Crystal  Space group  System  Functional  Remark  Result  experiment
RbMnCl3·2H2O  P-1  (001) surface, ending in H over Cl, from the bulk band edges  r²SCAN+U  -  surface electron affinity 1.03 eV  -
Ca2NiN2  I4/mmm  (001) surface, ending in Ca over N, from the bulk band edges  r²SCAN  -  surface electron affinity 1.82 eV  -
orthorhombic SrAl2S4 (strontium thioaluminate)  Fddd, orthorhombic  (001)-oriented surface, outermost layer a half layer of Sr, subsurface S, from the bulk band edges  HSE06  -  surface electron affinity 0.35 eV  -
tetragonal LaYV2O8 (100) surface  I-4m2, tetragonal  outermost layer 2 O, subsurface LaYV2O4, from the bulk band edges  r²SCAN  -  surface electron affinity 4.36 eV  -
monoclinic AgHgPS4 (10-1) surface  Pc, monoclinic  outermost layer S, subsurface AgHgP, from the bulk band edges  HSE06  -  surface electron affinity 4.41 eV  -
orthorhombic Cs2P3 (110) surface  Fmmm, orthorhombic  outermost layer Cs, subsurface 2 P, from the bulk band edges  HSE06  -  surface electron affinity 1.51 eV  -
Cu2SnBr6  -  Cu_Sn⁰ defect in a sheet, 36-atom supercell  HISS  doubtful  electron affinity 6.67 eV  -
alpha-tin monoxide  -  2D sheet, 2-layer stack  r²SCAN+D3(BJ)  -  surface electron affinity 3.45 eV  SnO (P4/nmm): surface electron affinity 3.8 eV (printed film about 4 nm thick, UPS)
half-Heusler TiRhSb  F-43m  (110) surface, 10.7 Å film  r²SCAN  -  surface electron affinity 4.11 eV  -
orthorhombic InGa2As3 (110) surface  C2221, orthorhombic  d_slab = 11.0 Å  r²SCAN  -  surface electron affinity 3.72 eV  -
orthorhombic MgCd2Se2S (110) surface  Cmc21, orthorhombic  outermost layer MgCdSeS, subsurface CdSe, from the bulk band edges  HSE06  -  surface electron affinity 4.06 eV  -
rhombohedral MnSiF6 (manganese fluorosilicate)  R-3, rhombohedral  (0001)-oriented surface, outermost layer a half layer of Mn, subsurface 3 F, from the bulk band edges  r²SCAN+U  -  surface electron affinity 2.86 eV  -
Hf3TiS4Se4  -  2D sheet  HSE06  -  electron affinity 5.12 eV  -
monoclinic Ba6Si2O (010) surface  P21/c, monoclinic  outermost layer Ba, subsurface Ba and Si, from the bulk band edges  HSE06  -  surface electron affinity 1.64 eV  -
SrInAlTe4  -  (100) film, about 12 Å thick (on the ordered crystal's own axes), with Se for the outermost Te  HISS  -  electron affinity 4.00 eV  -
monoclinic Ca4GaNbO8 (10-2) surface  P21/c, monoclinic  outermost layer Ca, subsurface O, from the bulk band edges  HSE06  -  surface electron affinity -0.38 eV  -